First-principles data

## Ca₃AsCl₃ in Pm3̄m, point defect V_Cl
r²SCAN+rVV10 with HSE06 band edges results
ZPL position for hole capture by a center of charge 0: 1.57 eV
Franck–Condon shift for hole capture at charge 0: 0.68 eV
mean energy of the phonons coupled to hole capture by a centre of charge 0: 24 meV
lower limit of the Huang-Rhys parameter for hole capture at q = 0: 27.8
classical activation energy for non-radiative capture of a hole by the defect with charge 0: 0.29 eV
luminescence peak if a centre of charge 0 captures a hole radiatively: 0.89 eV

## tungstenite (WS₂) in P6₃/mmc, point defect Wᵢ
hybrid DFT (HSE06) results
zero-phonon line for electron capture in charge state +2: 0.83 eV
mean phonon energy ħω for electron capture at q = +2: 29 meV

## Cu2CdSnSe2S2 in C2, Sn vacancy
r²SCAN with HSE06 band edges results
remark: further charges may be stable
zero-phonon line for electron capture in charge state +2: 0.57 eV
Franck–Condon shift for electron capture at charge +2: 0.29 eV
mean phonon energy ħω for electron capture at q = +2: 20 meV
lower bound to the Huang-Rhys S factor for electron capture at a centre in charge state +2: 14.6
classical electron capture barrier for charge state +2: 0.07 eV

## alpha-ZnP₂O₆, point defect Oᵢ
r²SCAN with HSE06 band edges results
remark: further charges may be stable
zero-phonon line for electron capture in charge state 0: 3.80 eV

## orthorhombic CaZrO₃ in Pnma, point defect Nb_Zr
DD-RSH-CAM results
ZPL position for hole capture by a center of charge 0: 5.00 eV
Franck–Condon shift for hole capture at charge 0: 1.17 eV
mean energy of the phonons coupled to hole capture by a centre of charge 0: 85 meV
lower limit of the Huang-Rhys parameter for hole capture at q = 0: 13.6
classical activation energy for non-radiative capture of a hole by the defect with charge 0: 3.16 eV
luminescence peak if a centre of charge 0 captures a hole radiatively: 3.84 eV

## magnesium phosphide MgP₂ in P4₃2₁2, point defect C_P, site 8b at 0.02 0.02 0.63
r²SCAN with HSE06 band edges results
zero-phonon line for electron capture in charge state 0: 1.15 eV
Franck–Condon shift for electron capture at charge 0: 0.32 eV
mean phonon energy ħω for electron capture at q = 0: 47 meV
lower bound to the Huang-Rhys S factor for electron capture at a centre in charge state 0: 6.7
classical electron capture barrier for charge state 0: 0.54 eV
peak photon energy emitted if electron capture by the 0 charge state is radiative: 0.83 eV

## hafnium titanium oxide HfTiO₄ in I4₁/a, point defect Tiᵢ
r²SCAN with HSE06 band edges results
remark: further charges may be stable
ZPL position for hole capture by a center of charge +3: 3.19 eV
Franck–Condon shift for hole capture at charge +3: 0.79 eV
mean energy of the phonons coupled to hole capture by a centre of charge +3: 79 meV
classical activation energy for non-radiative capture of a hole by the defect with charge +3: 1.83 eV
luminescence peak if a centre of charge +3 captures a hole radiatively: 2.40 eV
spectral width of the emission at T = 300 K (h⁺ capture, initial q = +3): 0.61 eV

## Au(SeO₃)Cl in P1̄, point defect Hᵢ
r²SCAN+rVV10 with HSE06 band edges results
ZPL position for hole capture by a center of charge 0: 1.90 eV
Franck–Condon shift for hole capture at charge 0: 0.48 eV
mean energy of the phonons coupled to hole capture by a centre of charge 0: 65 meV
luminescence peak if a centre of charge 0 captures a hole radiatively: 1.42 eV
spectral width of the emission at T = 300 K (h⁺ capture, initial q = 0): 0.45 eV

## BaZnP2O7 in P-1, Li on Zn's site
r²SCAN with HSE06 band edges results
remark: further charges may be stable
zero-phonon line for electron capture in charge state 0: 4.80 eV
Franck–Condon shift for electron capture at charge 0: 1.41 eV
mean phonon energy ħω for electron capture at q = 0: 76 meV
lower bound to the Huang-Rhys S factor for electron capture at a centre in charge state 0: 18.6
classical electron capture barrier for charge state 0: 2.04 eV
peak photon energy emitted if electron capture by the 0 charge state is radiative: 3.39 eV

## Y(SeO3)F in P21/m, F on O's site, site 2e at 0.08 0.25 0.48
r²SCAN with HSE06 band edges results
ZPL position for hole capture by a center of charge -1: 3.25 eV
Franck–Condon shift for hole capture at charge -1: 1.25 eV
mean energy of the phonons coupled to hole capture by a centre of charge -1: 60 meV
classical activation energy for non-radiative capture of a hole by the defect with charge -1: 0.81 eV
luminescence peak if a centre of charge -1 captures a hole radiatively: 2.00 eV
spectral width of the emission at T = 300 K (h⁺ capture, initial q = -1): 0.71 eV

## magnesium zirconium oxide Mg₆ZrO₈ in Fm3̄m, point defect Cl_O, site 24e at 0.24 0 0
r²SCAN with HSE06 band edges results
remark: further charges may be stable; The perfect crystal gains by a distortion that a defect or a carrier set off in another calculation, so it is probably unstable at 0 K, and these numbers are for the undistorted form
ZPL position for hole capture by a center of charge 0: 4.54 eV
Franck–Condon shift for hole capture at charge 0: 1.19 eV
mean energy of the phonons coupled to hole capture by a centre of charge 0: 70 meV
lower limit of the Huang-Rhys parameter for hole capture at q = 0: 17.1
classical activation energy for non-radiative capture of a hole by the defect with charge 0: 2.35 eV
luminescence peak if a centre of charge 0 captures a hole radiatively: 3.35 eV

## Sr₄Se₃S in P4/mmm, point defect V_Sr, site 1b at 0 0 0.5
r²SCAN+rVV10 with HSE06 band edges results
zero-phonon line for electron capture in charge state -1: 2.14 eV
Franck–Condon shift for electron capture at charge -1: 0.52 eV
mean phonon energy ħω for electron capture at q = -1: 19 meV
lower bound to the Huang-Rhys S factor for electron capture at a centre in charge state -1: 27.2
classical electron capture barrier for charge state -1: 1.26 eV
peak photon energy emitted if electron capture by the -1 charge state is radiative: 1.62 eV

## BeTe in F-43m, interstitial Te
r²SCAN with HSE06 band edges results
zero-phonon line for electron capture in charge state +1: 2.26 eV
Franck–Condon shift for electron capture at charge +1: 0.14 eV
mean phonon energy ħω for electron capture at q = +1: 49 meV
lower bound to the Huang-Rhys S factor for electron capture at a centre in charge state +1: 2.8
classical electron capture barrier for charge state +1: 8.25 eV
peak photon energy emitted if electron capture by the +1 charge state is radiative: 2.13 eV

## rutile GeO₂, point defect Al_Ge
r²SCAN with HSE06 band edges results
remark: further charges may be stable
zero-phonon line for electron capture in charge state 0: 3.03 eV
Franck–Condon shift for electron capture at charge 0: 1.02 eV
mean phonon energy ħω for electron capture at q = 0: 68 meV
lower bound to the Huang-Rhys S factor for electron capture at a centre in charge state 0: 15.0
classical electron capture barrier for charge state 0: 1.00 eV
peak photon energy emitted if electron capture by the 0 charge state is radiative: 2.01 eV

## geikielite (MgTiO₃) in R3̄, point defect Nb_Ti
r²SCAN with HSE06 band edges results
ZPL position for hole capture by a center of charge 0: 4.36 eV
Franck–Condon shift for hole capture at charge 0: 0.96 eV
mean energy of the phonons coupled to hole capture by a centre of charge 0: 72 meV
lower limit of the Huang-Rhys parameter for hole capture at q = 0: 13.3
classical activation energy for non-radiative capture of a hole by the defect with charge 0: 3.01 eV
luminescence peak if a centre of charge 0 captures a hole radiatively: 3.40 eV

## MgSeO₄ in Cmcm, point defect Cu_Mg
r²SCAN with HSE06 band edges results
ZPL position for hole capture by a center of charge -1: 3.83 eV
Franck–Condon shift for hole capture at charge -1: 0.66 eV
mean energy of the phonons coupled to hole capture by a centre of charge -1: 77 meV
lower limit of the Huang-Rhys parameter for hole capture at q = -1: 8.5
classical activation energy for non-radiative capture of a hole by the defect with charge -1: 3.82 eV
luminescence peak if a centre of charge -1 captures a hole radiatively: 3.18 eV

## cesium praseodymium promethium sulfide Cs₃Pr₂PmS₆ in C2/m, point defect Zr_Pm
r²SCAN+rVV10 with HSE06 band edges results
remark: further charges may be stable
ZPL position for hole capture by a center of charge 0: 2.64 eV
Franck–Condon shift for hole capture at charge 0: 0.32 eV
mean energy of the phonons coupled to hole capture by a centre of charge 0: 32 meV
lower limit of the Huang-Rhys parameter for hole capture at q = 0: 10.1
classical activation energy for non-radiative capture of a hole by the defect with charge 0: 4.18 eV
luminescence peak if a centre of charge 0 captures a hole radiatively: 2.32 eV

## zircon-type ScVO₄ in I4₁/amd, point defect Mo_V
r²SCAN with HSE06 band edges results
remark: further charges may be stable
ZPL position for hole capture by a center of charge 0: 3.65 eV
Franck–Condon shift for hole capture at charge 0: 1.05 eV
mean energy of the phonons coupled to hole capture by a centre of charge 0: 81 meV
lower limit of the Huang-Rhys parameter for hole capture at q = 0: 12.9
classical activation energy for non-radiative capture of a hole by the defect with charge 0: 1.62 eV
luminescence peak if a centre of charge 0 captures a hole radiatively: 2.60 eV

## B1 CaS, point defect P_S
r²SCAN with HSE06 band edges results
zero-phonon line for electron capture in charge state 0: 1.99 eV
Franck–Condon shift for electron capture at charge 0: 0.51 eV
mean phonon energy ħω for electron capture at q = 0: 33 meV
lower bound to the Huang-Rhys S factor for electron capture at a centre in charge state 0: 15.7
classical electron capture barrier for charge state 0: 1.07 eV
peak photon energy emitted if electron capture by the 0 charge state is radiative: 1.48 eV

## SrBi2O4 in C2/m, Ni on Bi's site, site 4i at 0.42 0 0.73
r²SCAN+rVV10 with HSE06 band edges results
remark: further charges may be stable
ZPL position for hole capture by a center of charge -1: 2.05 eV
Franck–Condon shift for hole capture at charge -1: 0.94 eV
mean energy of the phonons coupled to hole capture by a centre of charge -1: 49 meV
lower limit of the Huang-Rhys parameter for hole capture at q = -1: 19.0
luminescence peak if a centre of charge -1 captures a hole radiatively: 1.11 eV

## Sr₂Pt(OH)₈ in P2₁/c, point defect Li_Sr
r²SCAN with HSE06 band edges results
remark: further charges may be stable
zero-phonon line for electron capture in charge state 0: 3.07 eV
Franck–Condon shift for electron capture at charge 0: 1.10 eV
mean phonon energy ħω for electron capture at q = 0: 98 meV
lower bound to the Huang-Rhys S factor for electron capture at a centre in charge state 0: 11.2
classical electron capture barrier for charge state 0: 0.88 eV
peak photon energy emitted if electron capture by the 0 charge state is radiative: 1.97 eV

## Ba₂OTe in P4/nmm, point defect F_Te
r²SCAN+rVV10 with HSE06 band edges results
ZPL position for hole capture by a center of charge 0: 2.35 eV
Franck–Condon shift for hole capture at charge 0: 0.67 eV
luminescence peak if a centre of charge 0 captures a hole radiatively: 1.68 eV
spectral width of the emission at T = 300 K (h⁺ capture, initial q = 0): 0.45 eV

## InAlSb2 in P-4m2, Sb on Al's site
r²SCAN+rVV10 with HSE06 band edges results
zero-phonon line for electron capture in charge state +1: 0.64 eV
Franck–Condon shift for electron capture at charge +1: 0.10 eV
mean phonon energy ħω for electron capture at q = +1: 22 meV
lower bound to the Huang-Rhys S factor for electron capture at a centre in charge state +1: 4.6
classical electron capture barrier for charge state +1: 0.72 eV
peak photon energy emitted if electron capture by the +1 charge state is radiative: 0.54 eV

## AgGaTeSe in Cc, Te vacancy
r²SCAN+rVV10 with HSE06 band edges results
ZPL position for hole capture by a center of charge -1: 0.84 eV
Franck–Condon shift for hole capture at charge -1: 0.20 eV
mean energy of the phonons coupled to hole capture by a centre of charge -1: 16 meV
lower limit of the Huang-Rhys parameter for hole capture at q = -1: 12.1
classical activation energy for non-radiative capture of a hole by the defect with charge -1: 0.53 eV
luminescence peak if a centre of charge -1 captures a hole radiatively: 0.65 eV

## Bi₂GeS₄ in R3̄m, point defect V_Bi
r²SCAN+rVV10 with HSE06 band edges results
remark: further charges may be stable; By its imaginary polar vibration the perfect crystal would distort at 0 K, and these numbers are for the undistorted form
zero-phonon line for electron capture in charge state +3: 0.82 eV
classical electron capture barrier for charge state +3: 0.05 eV

## SiO₂ in C222₁, point defect Liᵢ
r²SCAN with HSE06 band edges results
remark: further charges may be stable
ZPL position for hole capture by a center of charge 0: 5.78 eV
Franck–Condon shift for hole capture at charge 0: 3.37 eV
mean energy of the phonons coupled to hole capture by a centre of charge 0: 61 meV
classical activation energy for non-radiative capture of a hole by the defect with charge 0: 0.43 eV
luminescence peak if a centre of charge 0 captures a hole radiatively: 2.41 eV
spectral width of the emission at T = 300 K (h⁺ capture, initial q = 0): 1.17 eV

## 6H-SiC, point defect Siᵢ
r²SCAN with HSE06 band edges results
remark: further charges may be stable
ZPL position for hole capture by a center of charge +3: 1.63 eV
Franck–Condon shift for hole capture at charge +3: 0.19 eV
mean energy of the phonons coupled to hole capture by a centre of charge +3: 89 meV
lower limit of the Huang-Rhys parameter for hole capture at q = +3: 2.1
classical activation energy for non-radiative capture of a hole by the defect with charge +3: 2.80 eV
luminescence peak if a centre of charge +3 captures a hole radiatively: 1.45 eV

## thallium lutetium telluride TlLuTe₂ in R3̄m, point defect F_Te
r²SCAN+rVV10 with HSE06 band edges results
ZPL position for hole capture by a center of charge 0: 0.53 eV
Franck–Condon shift for hole capture at charge 0: 0.29 eV
mean energy of the phonons coupled to hole capture by a centre of charge 0: 12 meV
lower limit of the Huang-Rhys parameter for hole capture at q = 0: 24.3
classical activation energy for non-radiative capture of a hole by the defect with charge 0: 0.05 eV

## mercury zinc sulfide HgZnS₂ in Pmn2₁, point defect Ni_Zn
r²SCAN with HSE06 band edges results
remark: further charges may be stable
zero-phonon line for electron capture in charge state +1: 1.31 eV
Franck–Condon shift for electron capture at charge +1: 0.26 eV
mean phonon energy ħω for electron capture at q = +1: 27 meV
lower bound to the Huang-Rhys S factor for electron capture at a centre in charge state +1: 9.3
classical electron capture barrier for charge state +1: 1.09 eV
peak photon energy emitted if electron capture by the +1 charge state is radiative: 1.06 eV

## Y₂O₂Te in I4/mmm, point defect Zr_Y
r²SCAN with HSE06 band edges results
remark: further charges may be stable
ZPL position for hole capture by a center of charge 0: 1.37 eV

## UO₂Cl₂ in Pnma, point defect V_O, site 4c at 0.3 0.25 0.94
r²SCAN with HSE06 band edges results
remark: further charges may be stable
ZPL position for hole capture by a center of charge 0: 1.77 eV
Franck–Condon shift for hole capture at charge 0: 0.61 eV
mean energy of the phonons coupled to hole capture by a centre of charge 0: 60 meV
lower limit of the Huang-Rhys parameter for hole capture at q = 0: 10.3
classical activation energy for non-radiative capture of a hole by the defect with charge 0: 0.55 eV
luminescence peak if a centre of charge 0 captures a hole radiatively: 1.16 eV

## barium silver scandium sulfide BaAgScS₃ in Pnma, point defect Hᵢ
r²SCAN with HSE06 band edges results
ZPL position for hole capture by a center of charge -1: 1.04 eV
classical activation energy for non-radiative capture of a hole by the defect with charge -1: 0.03 eV